| Compound | Space group | Functional | Result |
|---|---|---|---|
| AcCN2Cl | P21/m | r²SCAN | unit cell volume 173.9 Å³; number of formula units Z 2 |
| ZnNaLi2F6 | Fm-3m | PBEsol | cell volume V (Z = 4) 521.9 Å³ |
| Cu3VO6 | P-1 | r²SCAN | cell volume V (20 atoms) 238.0 Å³; volume per atom 11.90 Å³ |
| Hg2SeTe | P3m1 | PBE | unit cell volume 136.9 Å³; number of formula units Z 1 |
| Na3C6S | Pmmn | r²SCAN | unit cell volume 250.8 Å³; number of atoms in the cell 20; volume per atom 12.54 Å³ |
| SiP2O6F2 | P-3 | MACE-MPA-0+D3(BJ) (machine-learned potential) | unit cell volume 137.3 Å³; number of formula units Z 1; volume per atom 12.49 Å³ |
| ZnFeP2 | P63/mmc | r²SCAN | unit cell volume (8 atoms) 120.7 Å³ |
| TiSi2C3 | Cmc21 | PBEsol | volume of the unit cell (Z = 4) 265.9 Å³ |
| Cu3Au-type Pt3V | - | r²SCAN | unit-cell volume 59.28 Å³; number of formula units Z 1 |
| BiB3O6 | Pca21 | r²SCAN | volume of the conventional unit cell 353.2 Å³; number of atoms in the cell 40; volume per atom 8.830 Å³ |
| BiZrHf | P4/nmm | r²SCAN | cell volume V 140.9 Å³; number of formula units Z 2 |
| Bi2SrNa | P4/mmm | r2SCAN+rVV10 | cell volume V (Z = 1) 123.4 Å³ |
| AgLuSe2 | I41md | r2SCAN+D4 | cell volume V (16 atoms) 374.7 Å³ |
| LuScS3 | Pnma | PET-OMAD-S (machine-learned potential) | volume of the conventional unit cell 411.4 Å³; number of formula units Z 4 |
| MgPbO2 | P4mm | rev-vdW-DF2 | conventional cell volume (12 atoms) 215.6 Å³ |
| BeZrB | P63/mmc | r²SCAN | volume of the conventional unit cell 70.38 Å³; number of formula units Z 2; volume per atom 11.73 Å³ |
| Sn2MgBaSe6 | C2/c | r²SCAN | conventional cell volume 1198 Å³; number of formula units Z 4 |
| cuprite (Cu2O) | - | PBE+D3 | unit cell volume (6 atoms) 77.40 Å³ |
| WPdO4 | Pnma | r2SCAN+U | unit-cell volume 421.9 Å³; number of atoms in the cell 24 |
| MoAg3Te4 | P-43m | r2SCAN+rVV10 | conventional cell volume 256.9 Å³; number of formula units Z 1 |
| Hf2PtS6 | C2/m | r2SCAN+D3(BJ) | unit cell volume (18 atoms) 380.1 Å³ |
| YPtAu4 | F-43m | WC | cell volume V (Z = 4) 446.3 Å³ |
| BeSiB2O6 | P1 | HSE06 | cell volume (Z = 1) 92.40 Å³; volume per atom 9.240 Å³ |
| CuMgPI | Pmm2 | PBE | volume of the conventional unit cell 105.2 Å³; number of atoms in the cell 4; volume per atom 26.30 Å³ |